DFT results

CuSbF6 [R-3]
functional: rev-vdW-DF2
volume of the unit cell (hexagonal axes): 339.3 Å³
number of formula units Z: 3
volume per atom: 14.14 Å³

NiAs-type ScTe [P63/mmc]
functional: r²SCAN
unit cell volume (Z = 2): 103.1 Å³
volume per atom: 25.77 Å³

β-aluminum titanate [Cmcm, #63]
functional: LDA
cell volume: 318.3 Å³
number of atoms in the cell: 32

SrPdZn2Ge [Imm2, #44]
functional: r²SCAN
unit cell volume (Z = 2): 199.0 Å³
volume per atom: 19.90 Å³

Ba2MgB2O6 [R-3m, #166]
functional: SOGGA
volume of the conventional unit cell (hexagonal axes, Z = 3): 398.8 Å³

AuCu3Sn4 [C2/m]
functional: PET-OMat-S (machine-learned potential)
unit cell volume (16 atoms): 329.8 Å³

yttrium fluoroselenide (YSeF) [P-6m2, #187]
functional: LDA
volume of the conventional unit cell: 51.51 Å³
number of atoms in the cell: 3

LuTaN2 [P63/mmc, #194]
functional: r²SCAN
cell volume V: 92.40 Å³
number of atoms in the cell: 8

C8H6CuN8 [C2/c, #15]
functional: r2SCAN+rVV10
unit cell volume: 1110 Å³
number of formula units Z: 4

Y2MgHfO6 [P21/c]
functional: r²SCAN
unit cell volume (20 atoms): 241.8 Å³

W3Pt [Pm-3n, #223]
functional: SevenNet-0 (machine-learned potential)
unit cell volume (8 atoms): 128.3 Å³

Ti2Sn3O10 [P21]
functional: r²SCAN
cell volume V (Z = 2): 343.5 Å³

chalcopyrite copper gallium diselenide
functional: HSEsol
cell volume (Z = 4): 341.9 Å³

Ni6IrPt [P4/mmm, #123]
functional: r²SCAN
volume of the conventional unit cell: 94.16 Å³
number of atoms in the cell: 8
volume per atom: 11.77 Å³

FeCoAs [P-62m, #189]
functional: GGA-PBE
cell volume: 111.2 Å³
number of formula units Z: 3

ordered Ba0.5Sr0.5NiSn [Cm, #8]
functional: PET-MAD-S 1.6 (machine-learned potential)
conventional cell volume: 318.7 Å³
number of atoms in the cell: 12